First-principles data

## smithsonite (ZnCO3) [R-3c, rhombohedral]
r²SCAN results
theoretical E_gap: 4.41 eV

## hexagonal GaPt2Hf [P63/mmc, hexagonal], ε_biax = +0.75% in the (11-20) plane
SCAN results
theoretical E_gap: 0.00 eV

## tetragonal Ni4La2Ge3Sb [P4mm, tetragonal]
r²SCAN results
theoretical E_gap: 0.00 eV

## orthorhombic NiY7Se5 [Cmcm, orthorhombic]
HSE06 results
theoretical E_gap: 0.00 eV

## triclinic C12H4F4Cl2O2 [P-1, triclinic], P = 1 GPa
SOGGA results
theoretical E_gap: 0.93 eV

## orthorhombic Sc2SrS4 [Pnma, orthorhombic]
HSE06 results
theoretical E_gap: 2.33 eV

## C11H8FeN4O7 [P-1]
HSE06 results
theoretical E_gap: 1.08 eV

## Y2RuCo, (110) film, about 7 Å thick
PBEsol+DMFT results
theoretical E_gap: 0.00 eV

## rhombohedral CuCo3TiTa [R3m, rhombohedral], under uniaxial strain of +2.4% in the [0001] direction
HISS+SOC results
theoretical E_gap: 0.00 eV

## orthorhombic ZnMg5 [Amm2, orthorhombic], ε_biax = +2% in the (100) plane
PBEsol results
theoretical E_gap: 0.00 eV

## triclinic Mg2As2O5 [P-1, triclinic]
HSE06 results
theoretical E_gap: 4.20 eV

## monoclinic PbSn2Ca3Se6 [C2/m, monoclinic]
GW (G₀W₀@r2SCAN) results
theoretical E_gap: 0.22 eV